CdI2-type VI$_2$ by r2SCAN+U+rVV10 -> 50 K vibrational entropy 21.0 J/(mol K), 100 K vibrational entropy 53.1 J/(mol K), 200 K vibrational entropy 97.8 J/(mol K), 298 K vibrational entropy 126.0 J/(mol K), 600 K vibrational entropy 177.6 J/(mol K), 1000 K vibrational entropy 215.4 J/(mol K); vs experiment: standard entropy = 143.1 J/(mol K)